Calculated properties

crystal & symmetry & method & net magnetic moment [μB/formula unit] \\
\hline
manganese telluride & #129 & HSE06 & 0.00 \\